First-principles data

When DyAgTe2 (space group P-421m) is calculated with r²SCAN+rVV10, the molar heat capacity at constant volume at 50 K is 57.6 J/(mol K), the molar heat capacity at constant volume at 100 K is 84.8 J/(mol K), the molar heat capacity at constant volume at 200 K is 95.6 J/(mol K), the molar heat capacity at constant volume at 298 K is 98.0 J/(mol K), the molar heat capacity at constant volume at 600 K is 99.2 J/(mol K) and the molar heat capacity at constant volume at 1000 K is 99.6 J/(mol K).
We ran r2SCAN on Cu2TiSb (space group P4/mmm) and found that its E_above_hull is 120 meV per atom, its energy of cohesion is 3.92 eV/atom, its DOS(E_F) is 0.42 per eV per atom, its band value of the electronic specific heat coefficient is 3.96 mJ/(mol K²), its calculated density is 8.05 g/cm3 and its formation energy E_f calculated with spin–orbit coupling (SOC) is -0.162 eV/atom.